L12 Ni₃Fe [Pm-3m] (-3% uniaxial strain along [110]) was studied in SevenNet-0 (machine-learned potential), where its minimum optical phonon frequency ω_min at the Γ point (imaginary modes negative) equals 186.9 cm⁻¹. GaAl2As2Sb [P3m1] was studied in r2SCAN, where its mean atomic volume equals 24.9 Å³/atom. Within PBEsol, PtAsS [Pmn2₁] is found to have a bulk resistivity at room temperature of 47.9 uOhm cm. Cd on the Zn site (Cd_Zn) in TiZnIn₂ [P4/mmm] (1 in 8) was studied in r2SCAN, where its D(E) averaged from about 0.4 eV below to about 0.4 eV above EF equals 0.373 states/eV per atom. Sc₃RuIn [Fmmm] was studied in r2SCAN, where its calculated band gap equals 0.00 eV. Within HSE06, Mg₂Bi [P4/nmm] is found to have a calculated E_gap with SO coupling of 0.00 eV. Within EV93, YbLa₂O₄I [P4/mmm] (+2% biaxial strain in the (001) plane) (remark: 4f levels left out) is found to have a calculated band gap of 3.35 eV. Sr0.5Pb0.5ZrO3/BiLuO3 on BiLuO3(001) was studied in a dielectric-dependent hybrid + spin-orbit coupling (remark: this method failed a lab check: barrier for electrons), where its Ec(BiLuO₃) - Ec(Sr₀.₅Pb₀.₅ZrO₃) equals -0.745 eV.